Heusler Fe2TiSi, temperature: 300, doping: 20 | scattering in proportion to the density of states in r2SCAN | thermoelectric power for 10²⁰ electrons/cm³ at 300 K assuming a relaxation time inversely proportional to the density of states: -319 μV K⁻¹ | Seebeck coefficient at 300 K and a hole concentration of 10²⁰ cm⁻³ (scattering rate proportional to the DOS): 99 μV K⁻¹
As4 Ga2 Sr3(110) surface (#15), outermost layer As, subsurface Ga, from the bulk band edges | HSE06 | VBM depth below vacuum: 3.74 eV